r2SCAN meta-GGA predicts that Sc2TaIr9 in P4/mmm, #123 has a bulk modulus of 288 GPa.

EAM (force field) gives CoAl5 in P4/mmm a bulk modulus of 82 GPa.

r2SCAN meta-GGA predicts that Ca2MnAlSe5 in Cmc21 has a bulk modulus of 44 GPa.

r2SCAN meta-GGA gives Ta2Cu2Be15 in R-3m a bulk modulus of 156 GPa.

r2SCAN meta-GGA predicts that V3GaC2 in P63/mmc has a bulk modulus of 216 GPa.

r2SCAN meta-GGA predicts that W4MoCr5 in P4/mmm, #123 has a bulk modulus of 283 GPa.

DFT (PBEsol) predicts that LaRhGa2 in Cmmm, #65 has a bulk modulus of 98 GPa.

r2SCAN meta-GGA predicts that ZrRuSi in P-62m, #189 has a bulk modulus of 203 GPa.

r2SCAN meta-GGA gives Heusler Zr2TiAl a bulk modulus of 104 GPa.

r2SCAN meta-GGA predicts that VRh3Al2 in P4/mmm, #123 has a bulk modulus of 215 GPa.

r2SCAN meta-GGA gives SrPdF6 in R-3m, #166 a bulk modulus of 65 GPa.

r2SCAN meta-GGA gives SrAu8Zn4 in I4/mmm a bulk modulus of 112 GPa.

r2SCAN meta-GGA predicts that CaCO3 in P321 has a bulk modulus of 83 GPa. As measured, CaCO3 (calcite, R-3c) has a bulk modulus of 69 GPa (298 K).

r2SCAN meta-GGA gives Ca5CdO6 in C2/m a bulk modulus of 121 GPa.

r2SCAN meta-GGA predicts that Rb2SeO4 in Pnma, #62 has a bulk modulus of 27 GPa.

r²SCAN+U predicts that CoRhAsO6 in P-31c, #163 has a bulk modulus of 160 GPa.

r2SCAN meta-GGA gives Ta2Ga in I4/mcm, #140 a bulk modulus of 204 GPa.

r2SCAN meta-GGA gives Ba3Sc2HfO9 in P-3m1 a bulk modulus of 138 GPa.

r2SCAN meta-GGA gives Zr4MoC5 in R-3m, #166 a bulk modulus of 252 GPa.

DFT (PBEsol) gives Li2SrNiCuN2 in I-4m2 a bulk modulus of 92 GPa.

r2SCAN meta-GGA gives Ni3FeSe4 in P-43m, #215 a bulk modulus of 44 GPa.

r2SCAN meta-GGA gives La2Pt6GaB in I4mm, #107 a bulk modulus of 150 GPa.

DFT (PBEsol) predicts that MnP-type PtGe has a bulk modulus of 168 GPa.

r²SCAN+U predicts that SrMgCo2F8 in P2/m, #10 has a bulk modulus of 66 GPa.